Simulation summary

Within PET-OMat-S (machine-learned potential), double perovskite La<sub>2</sub>CoPtO<sub>6</sub> is found to have a cell volume (20 atoms) of 257.7 Å³.